Li2CdSnS3Se (Cm) | r²SCAN | conventional cell volume 375.9 Å³ | number of formula units Z 2